| Crystal | Space group | Theory | Result |
|---|---|---|---|
| CaAl2Si2-type BaCd<sub>2</sub>As<sub>2</sub> | - | r²SCAN | unit cell volume 138.5 Å³; number of atoms in the cell 5 |
| KBa<sub>3</sub>Ga<sub>5</sub>Se<sub>10</sub>Cl<sub>2</sub> | No. 1 | r2SCAN+rVV10 | unit cell volume (Z = 1) 580.2 Å³; volume per atom 27.63 Å³ |